BaCu2Ga (R-3m)
functional: r²SCAN
resistivity at 300 K of a square wire 8 nm wide in r2SCAN, with any correction for spin-orbit coupling: 22.9 μΩ cm
Drude lifetime of the electrons at 300 K in r2SCAN, with any correction for spin-orbit coupling: 8.1 fs
phonon-limited resistivity at 77 K by Ziman's formula in r2SCAN, with any correction for spin-orbit coupling: 4.78 μΩ cm
plasma energy in r2SCAN, with any correction for spin-orbit coupling: 5.22 eV
rise of the phonon-limited resistivity with temperature at 300 K in r2SCAN, with any correction for spin-orbit coupling: 0.343 % per K
ratio of the highest to the lowest resistivity by direction: 9.10

Y4AsS3 (Pm-3m), spin-orbit: if heavy
functional: r²SCAN
resistivity at 300 K of a square wire 8 nm wide in r2SCAN, with any correction for spin-orbit coupling: 35.5 μΩ cm

Na2BaO (P4/nmm), spin-orbit: if heavy
functional: r²SCAN
resistivity at 300 K of a square wire 8 nm wide in r2SCAN, with any correction for spin-orbit coupling: 19.3 μΩ cm

B2 ScAg (Pm-3m)
functional: r²SCAN
resistivity at 300 K of a square wire 8 nm wide in r2SCAN, with any correction for spin-orbit coupling: 27.2 μΩ cm
Drude lifetime of the electrons at 300 K in r2SCAN, with any correction for spin-orbit coupling: 8.3 fs
phonon-limited resistivity at 77 K by Ziman's formula in r2SCAN, with any correction for spin-orbit coupling: 4.23 μΩ cm
plasma energy in r2SCAN, with any correction for spin-orbit coupling: 5.37 eV
rise of the phonon-limited resistivity with temperature at 300 K: 0.346 % per K
ratio of the highest to the lowest resistivity by direction in r2SCAN, with any correction for spin-orbit coupling: 1.00

TiAg7Cd3Al3B4 (P3m1), spin-orbit: if heavy
functional: r²SCAN
resistivity at 300 K of a square wire 8 nm wide in r2SCAN, with any correction for spin-orbit coupling: 21.8 μΩ cm

Sc2N (R-3m)
functional: r²SCAN
resistivity at 300 K of a square wire 8 nm wide in r2SCAN, with any correction for spin-orbit coupling: 34.0 μΩ cm
Drude lifetime of the electrons at 300 K in r2SCAN, with any correction for spin-orbit coupling: 12.2 fs
phonon-limited resistivity at 77 K by Ziman's formula: 2.03 μΩ cm
plasma energy in r2SCAN, with any correction for spin-orbit coupling: 3.54 eV
rise of the phonon-limited resistivity with temperature at 300 K in r2SCAN, with any correction for spin-orbit coupling: 0.439 % per K
ratio of the highest to the lowest resistivity by direction in r2SCAN, with any correction for spin-orbit coupling: 3.95

LiCu2Si (Fm-3m)
functional: r²SCAN
resistivity at 300 K of a square wire 8 nm wide in r2SCAN, with any correction for spin-orbit coupling: 16.0 μΩ cm
Drude lifetime of the electrons at 300 K in r2SCAN, with any correction for spin-orbit coupling: 15.1 fs
phonon-limited resistivity at 77 K by Ziman's formula: 0.76 μΩ cm
plasma energy in r2SCAN, with any correction for spin-orbit coupling: 7.76 eV
rise of the phonon-limited resistivity with temperature at 300 K in r2SCAN, with any correction for spin-orbit coupling: 0.381 % per K
ratio of the highest to the lowest resistivity by direction in r2SCAN, with any correction for spin-orbit coupling: 1.00